HSE gives Sn6Te5S (C2/m, monoclinic) a calculated band gap with spin-orbit coupling of 0.00 eV.
r2SCAN+rVV10 predicts that PdSe2Cl2 (C2/m) has a hole mass (along b) of 0.17 m_e, a hole mass (at 2° from c) of 0.53 m_e and a hole mass (at 2° from the normal to the bc plane) of 1.8 m_e.
r²SCAN predicts that Co9CeSi4 (I4/mcm, tetragonal) has a site moments (Ce) of -0.27 μB and a site moments (Si) of -0.04 μB.
r2SCAN and r2SCAN+rVV10 gives DyCo(CN)6·4H2O (Cmcm, orthorhombic) an electronic permittivity of 2.72, an ionic permittivity of 1.85, a refractive index of 1.65, a birefringence of 0.021, a reflectance below the gap of 0.060 and an electronic polarisability of 26.2 Å³ per formula unit.